First-principles data

rhombohedral Br₂HLa (#160) by HSE06+D3 => lowest optical phonon at the zone centre (negative if imaginary) 94.46 cm⁻¹
trigonal O₈P₂SnTl₂ (#147) by DFT (r2SCAN) => energy of formation -2.0 eV/atom
monoclinic CrCuO₈P₂ (#11) by hybrid DFT (HSE06) => sizes of the largest moments within atomic spheres (Cr) 2.30 μB, sizes of the largest moments within atomic spheres (Cu) 1.06 μB, sizes of the largest moments within atomic spheres (O) 0.12 μB
Ag16Zn15MnF48 (I4/mmm) by DFT (r2SCAN) => density 6.01 g/cm³, energy above competing phases 45 meV/atom, cohesive energy 3.42 eV/atom
tetragonal Ga₂MnNi (#123) by DFT (r2SCAN) => log moment slope with log volume 1.22
monoclinic NaO₆RuSnSr (#4) by hybrid DFT (HSE06) => largest atomic moment 1.51 μB, magnetisation 0.00 T, lead of parallel spins over the best other order -51 meV per magnetic atom
rhombohedral CrO₆Sc₂V (#146) by r²SCAN+U => vibrational free energy (50 K) 71 meV/atom, vibrational free energy (100 K) 70 meV/atom, vibrational free energy (200 K) 65 meV/atom, vibrational free energy (298 K) 52 meV/atom, vibrational free energy (600 K) -22 meV/atom, vibrational free energy (1000 K) -175 meV/atom
glassy O₀.₆Al₀.₄, lanthanum dopant on an aluminum site (LaAl), arithmetic mean over sites by hybrid DFT (HSE06) (remark: this method missed its lab check; a learned potential made the glass; only 3 of 6 sites gave a value) => vertical level above valence band (charge +1 to 0) 2.59 eV, vertical level below conduction band (charge +1 to 0) 2.91 eV, vertical level above valence band (charge -1 to 0) 3.98 eV, vertical level below conduction band (charge -1 to 0) 1.53 eV
hexagonal B₆Sc₂W (#194), (112̄2) surface plane by DFT (r2SCAN) => work function 4.2 eV
pseudobrookite-type magnesium dititanate, T/K = 300 by DFT (r2SCAN) => frequency below which heat is carried (50%) 76 cm-1, frequency below which heat is carried (90%) 256 cm-1
tetragonal RbS₂Tl₃ (#115), under 0.5 GPa by PET-OMat-S (machine-learned potential) => lowest optical phonon at the zone centre (negative if imaginary) -73.68 cm⁻¹
monoclinic HfS₂Te₄Zr₂ (#8), ε_biax = +2.4% in the (001) plane, all other strains zero by r²SCAN+D3(BJ) => mean distance to the nearest neighbour 2.709 Å, shortest distance from Zr to its first shell of neighbours 2.552 Å, longest distance from Zr to its first shell of neighbours 2.935 Å
triclinic As₂Ni₅O₁₂ (#2) by DFT (r2SCAN) => shear modulus 59 GPa, Young's modulus 151 GPa
monoclinic Mn₂O₉P₂Ra (#5) by r²SCAN+U shifted to the HSE06 gap => onset of direct absorption at 1 per μm 3.43 eV, calculated onset above band gap 0.06 eV, onset of direct absorption at 10 per μm 3.98 eV, direct absorption at 589 nm 0.00 per μm, efficiency of an ideal solar cell 0.5 μm thick by direct absorption 1.4 %
amorphous Ga2O3, interstitial Mg by hybrid DFT (HSE06) (remark: this method missed its lab check; a learned potential made the glass; only 2 of 6 sites gave a value) => standard deviation over sites of the vertical level above valence band (charge 0 to +1) 0.33 eV
tetragonal zirconium trialuminide, Al 2p3/2 level by hybrid DFT (HSE06) => binding energy from the Fermi level 72.62 eV